Calculated properties

With r2SCAN+rVV10, we obtain for orthorhombic ordered Rb0.5K1.5S (space group Pmc2_1) a me* along b of 0.33 m0, a me* along c of 0.33 m0 and a conduction-band effective mass along a of 0.35 m0.

With PBEsol, we obtain for triclinic MgSiAsP (space group P1) (ordered P1 structure with 58% unlike-atom pairs) a ΔHf of -0.3 eV/atom.

Calculations on monoclinic CrHBr4 (space group C2/c) with r2SCAN+U+rVV10 yield a spin splitting between the valence band edges of 0.20 eV and a fully spin-polarised energy range at the bottom of the conduction band of 1.30 eV.

Calculations on triclinic C9H12N2O6 (space group P1) with r2SCAN+rVV10 shifted to the HSE06 gap yield a refractive index n for 589 nm light polarised at 49° to the c axis of 1.55, a refractive index at 589 nm in a direction 33° from the b axis of 1.78 and a refractive index at 589 nm for light polarized at 42° to a of 1.80.

With vdW-DF3-opt2, we obtain for rhombohedral Na3Sn2ClF6 (space group R-3c) a theoretical minimum direct band gap of 3.40 eV.

With r²SCAN, we obtain for tetragonal Mn2RhPd9 (space group P4/mmm) a volume scaling exponent of the magnetic moment of 0.52 and a modulus of hydrostatic compression of 173 GPa.

Calculations on tetragonal Ba2Pd6As5 (space group I4/mmm) with r²SCAN yield a phonon-limited resistivity at 300 K along the most conductive direction (r2SCAN, with any spin-orbit correction) of 54.47 uOhm cm.

Calculations on cubic Rh2ZrGa (space group Fm-3m) with r²SCAN yield an unscreened Drude plasma energy of 4.17 eV, a lowest plasmon frequency of 14.75 eV, a solar absorptance αs (opaque) of 53 %, a daylight transmittance of a 10 nm film of 34 % and an average imaginary part of the interband relative permittivity (800–2500 nm) of 15.

With r²SCAN, we obtain for orthorhombic KGaF4 (potassium tetrafluorogallate) (space group Pnma) a mean atoms-in-molecules (AIM) charge on K of 0.91 e, a mean atoms-in-molecules (AIM) charge on Ga of 2.22 e and a mean atoms-in-molecules (AIM) charge on F of -0.78 e.

With r2SCAN+SOC, we obtain for orthorhombic Pt3In (space group Cmmm) a DOS near EF (about ±0.2 eV) of 0.489 states/eV per atom, a Fermi velocity averaged over the Fermi surface of 4.406 10⁵ m/s and a relative total energy (Pm-3m phase taken as zero) of 92.46 meV atom⁻¹.

Calculations on F on O's site in wurtzite ZnO (space group P63mc) with DD-RSH-CAM (remark: further charges may be stable) yield a trap level Et − Ev (0/+) of 3.89 eV and a trap depth Ec − Et (0/+) of 0.03 eV.

With r²SCAN, we obtain for orthorhombic Zr2Au3Al (space group Fmmm) an interband part of Im ε(ω) at a photon energy of 3 eV of 11 and an interband part of Im ε(ω) at a photon energy of 5 eV of 9.4.

Calculations on hexagonal NbMn3B2 (space group P6/mmm) with r²SCAN yield a minimum manganese–boron bond distance d_min of 2.09 Å and a minimum niobium–boron bond distance d_min of 2.84 Å.

Calculations on a neutral Pd(Hf) center (6-fold site) in monoclinic Hf3Pt2PdZnIn2 (space group Cm) (27-atom host supercell) with r²SCAN (remark: doubtful: a label or description may not fit the structure that was computed) yield a DOS near EF (about ±0.4 eV) of 0.463 states/eV per atom.

With r2SCAN+SOC, we obtain for Ga3P2As (space group C222) an average volume per atom of 21 Å³/atom.

Calculations on rhombohedral BaSn4Sb2 (space group R-3m) with r2SCAN+rVV10 yield an ε′(633 nm) of -7.3 and an imaginary part of the dielectric function at 633 nm of 32.